Calculated properties

## Ba₂TiVS₆ [#12]
r²SCAN results
cell volume (Z = 16): 3632 Å³
volume per atom: 22.70 Å³

## Rb2AgFeCl6 [R3m]
r2SCAN+U+rVV10 results
cell volume (hexagonal axes, Z = 6): 1537 Å³